crystal; space group; functional; result
C2H5KN3O3PS2; P-1; r²SCAN+rVV10; "E_hull 96 meV/atom; atomization energy per atom 4.38 eV/atom; calculated density 1.92 g/cc"
double perovskite LuBa2SbO6; -; DFT-r2SCAN; "E_hull 0.0 meV/atom; atomization energy per atom 5.75 eV/atom; calculated density 7.57 g/cc; ΔEf with SOC -2.950 eV/atom"